Calculated properties

r²SCAN predicts that Ca2ZrS4 [Pbam, #55] (300 K) has a lattice thermal conductivity along the a axis within a single 100 nm grain of 1.7 W/m-K, an intragranular κ_lat along the b axis (grain size 100 nm) of 1.2 W/m-K and a κL along c in a single 100 nm grain of 3.1 W/m-K.
r2SCAN+rVV10 predicts that HfCoGa5 [P4/mmm, #123] has a bulk elastic modulus of 126 GPa.